Calculated properties

DFT (r2SCAN) run on SrPdCuSb2 in P4/nmm finished: Vzz at the Sr nucleus = 0.16 ×10²¹ V/m², ηQ(Sr) = 0.00, Sr quadrupolar coupling magnitude = 1.17 MHz, highest Sr NQR frequency = 0.194 MHz, Vzz at the Pd nucleus = 1.45 ×10²¹ V/m², ηQ(Pd) = 0.00
DFT (r2SCAN) run on Cu10CaBa in No. 47 finished: Vzz at the Ba nucleus = 12.5 ×10²¹ V/m², ηQ(Ba) = 0.04, Ba quadrupolar coupling magnitude = 71.1 MHz, highest Ba NQR frequency = 35.6 MHz, Vzz at the Ca nucleus = 2.80 ×10²¹ V/m², ηQ(Ca) = 0.12
r2SCAN+U+rVV10 run on CuAg6Cl8 in No. 2 finished: Vzz at the Cu nucleus = -10.7 ×10²¹ V/m², ηQ(Cu) = 0.03, Cu quadrupolar coupling magnitude = 57.1 MHz, highest Cu NQR frequency = 28.6 MHz
DFT (r2SCAN) run on Rh2FeTi in No. 123 finished: Vzz at the Ti nucleus = -0.63 ×10²¹ V/m², ηQ(Ti) = 0.00, Ti quadrupolar coupling magnitude = 3.78 MHz, highest Ti NQR frequency = 0.809 MHz, Vzz at the Fe nucleus = 2.78 ×10²¹ V/m², ηQ(Fe) = 0.00
DFT (r2SCAN) run on Ga4MgLi in No. 187 finished: Vzz at the Li nucleus = 0.03 ×10²¹ V/m², Vzz at the Mg nucleus = 0.39 ×10²¹ V/m², ηQ(Mg) = 0.00, Mg quadrupolar coupling magnitude = 1.87 MHz, highest Mg NQR frequency = 0.561 MHz
DFT (r2SCAN) run on Mn2CoGe in P4/mmm finished: Vzz at the Mn nucleus = -6.04 ×10²¹ V/m², ηQ(Mn) = 0.00, Mn quadrupolar coupling magnitude = 48.2 MHz, highest Mn NQR frequency = 14.5 MHz, Vzz at the Co nucleus = -2.23 ×10²¹ V/m², ηQ(Co) = 0.00
r2SCAN+rVV10 run on In3SbS2 in No. 31 finished: Vzz at the Sb nucleus = 13.0 ×10²¹ V/m², ηQ(Sb) = 0.00, Sb quadrupolar coupling magnitude = 171 MHz, highest Sb NQR frequency = 51.3 MHz
r2SCAN+rVV10 run on C10H28ClN5O11S in No. 5 finished: Vzz at the S nucleus = 1.10 ×10²¹ V/m², ηQ(S) = 0.84, S quadrupolar coupling magnitude = 1.85 MHz, highest S NQR frequency = 1.03 MHz, Vzz at the Cl nucleus = 2.33 ×10²¹ V/m², ηQ(Cl) = 0.11